Calculated properties

PBEsol+DMFT at 600 K with a fixed double counting run on MnCo2Ga4 (space group P4/mmm) finished: proportion of states on the magnetic ions at the poorer edge of the DMFT band gap, defined as 0 if the gap is absent or set by a broad band = 0.00 %, DMFT average long-lived local moment per Mn atom = 2.27 μ_B
WC run on Pd6InSn (space group Fm-3m) (remark: doubtful: it includes the strain energy of another functional's geometry) finished: E_f = -0.50 eV per atom
r2SCAN run on Ce2UN4 (space group Pbam) finished: net magnetic moment μ = 0.29 μ_B/atom
r²SCAN+SOC run on CsRbGeS3 (space group C2/m) finished: spin-splitting energy ΔE (VB) = 0.00 meV, spin-splitting coefficient α_VB = 0.00 eV Å, SOC-induced conduction-band spin splitting = 0.00 meV, conduction-band spin-splitting coefficient α = 0.00 eV Å
PBEsol run on Li2RuBr6 (space group R-3) (remark: doubtful: it includes the strain energy of another functional's geometry) finished: E_f = -0.98 eV per atom
r2SCAN run on ZnCo2Te4 (space group Fd-3m) finished: volume = 23.1 Å3/atom
PBEsol+DMFT run on Co2IrNi3Ga2 (space group P-4m2), +1.5% equibiaxial strain in (001), other strain components zero finished: computed band gap = 0.00 eV
r2SCAN run on CaIr2O6 (space group P-31m) finished: energy above the convex hull = 15 meV atom⁻¹, crystal binding energy relative to isolated atoms = 5.11 eV per atom, volumetric mass density = 7.46 g/cm³, energy of formation including the spin-orbit interaction = -1.428 eV per atom
r2SCAN run on Sr2Pd4Zn3Ga (space group P-4m2) finished: Fermi-level DOS projected onto Sr 4d orbitals (per eV per Sr atom) = 0.47, Fermi-level DOS projected onto Pd 4d orbitals (per eV per Pd atom) = 0.17, Fermi-level DOS projected onto Zn 3d orbitals (per eV per Zn atom) = 0.007, Fermi-level DOS projected onto Ga 4s orbitals (per eV per Ga atom) = 0.061, Fermi-level DOS projected onto Ga 4p orbitals (per eV per Ga atom) = 0.82
r2SCAN run on Mn3RhAl4 (space group P2/m) finished: Drude plasma energy ħΩ_p = 2.64 eV, Fermi velocity v_F (rms) = 2.77 ×10⁵ m/s, product of electrical resistivity ρ and carrier mean free path λ = 21.2 ×10⁻¹⁶ Ω m², lowest free-carrier plasma energy = 2.35 eV, plasma frequency along the direction where it is highest = 2.86 eV, resistivity scaling figure of merit ρλ for the best axis = 18.0 ×10⁻¹⁶ Ω m²
r2SCAN run on ZnBeSi2N4 (space group I-4) finished: Pugh's ductility index (B/G) = 1.49, longitudinal wave speed c_L = 10.1 km s⁻¹, transverse sound velocity = 6.01 km s⁻¹, mean acoustic wave velocity = 6.66 km s⁻¹, Debye characteristic temperature = 943 K, amorphous limit of the lattice thermal conductivity = 2.8 W/m-K
r2SCAN run on Ti2NiZn2 (space group P4/nmm) (remark: metallic, and in good metals electrons carry most of the heat) finished: Pugh's ductility index (B/G) = 2.15, longitudinal wave speed c_L = 5.59 km s⁻¹, transverse sound velocity = 2.99 km s⁻¹, mean acoustic wave velocity = 3.34 km s⁻¹, Debye characteristic temperature = 411 K, amorphous limit of the lattice thermal conductivity = 1.1 W/m-K
r²SCAN+rVV10, without spin-orbit coupling, averaged at 300 K, over all directions run on Pr3Re2O10 (space group C2/m) finished: average hole effective mass = 8.84 m₀
LDA run on HfSnSSe3 (space group Pm), freestanding sheet, 2-layer slab (remark: doubtful) finished: E_vac − E_F = 6.21 eV
r2SCAN run on HfZrMo (space group I4mm) finished: distance between the nearest hafnium and molybdenum atoms = 2.84 Å, distance between the nearest zirconium and molybdenum atoms = 2.87 Å
r2SCAN run on Lu3(SeO3)4F (space group P6_3), at a temperature of 600 K finished: cubic anharmonic force as a percentage of the harmonic force at classical thermal displacements = 21, 4ph percentage of the scattering rate of heat-carrying modes = 40, percent of lattice heat conduction due to interband phonon tunneling = 56
PBEsol+DMFT at 600 K with J = 0.38 eV and a fixed double counting run on Mn3CoB4 (space group Pm), j: 0.38, double counting: fixed, bands: pbesol, kelvin: 600 finished: proportion of states on the magnetic ions at the poorer edge of the DMFT band gap, defined as 0 if the gap is absent or set by a broad band = 0.00 %
r²SCAN+rVV10 run on K2CaZnAs2 (space group Ibam) finished: volume = 28.0 Å3/atom
r²SCAN+rVV10 run on Ge(SO4)2 (space group C2/c) finished: electric field gradient V_zz at Ge = -2.92 ×10²¹ V/m², Ge quadrupolar asymmetry parameter η_Q = 0.28, magnitude of the Ge quadrupole coupling constant = 13.8 MHz, position of the highest-frequency peak in the germanium NQR spectrum = 2.29 MHz, electric field gradient V_zz at S = -5.82 ×10²¹ V/m², S quadrupolar asymmetry parameter η_Q = 0.18
r2SCAN run on ThCoSn (space group P-62m), (10-10)-oriented surface, top layer ThCoSn, then Sn finished: E_vac − E_F = 3.62 eV
isotropic Eliashberg theory in r²SCAN run on ScZr3N4 (space group Pm-3m) finished: superconducting critical temperature T_c (isotropic Migdal–Eliashberg, r2SCAN, with any spin–orbit coupling correction) = 5.6 K
r2SCAN run on SrRhPt2Ga4 (space group R-3m) finished: elastic stiffness C11 = 193 GPa, elastic stiffness C12 = 92.4 GPa, elastic stiffness C13 = 48.8 GPa, elastic stiffness C33 = 106 GPa, elastic stiffness C44 = 33.2 GPa, elastic stiffness C14 = -28.3 GPa
r2SCAN run on BaPdInSn (space group R3m) finished: distance between the nearest palladium and indium atoms = 2.76 Å, distance between the nearest palladium and tin atoms = 2.83 Å, distance between the nearest barium and palladium atoms = 3.33 Å
r2SCAN run on Y2Ni2B2CN (space group P4mm) finished: volume = 11.7 Å3/atom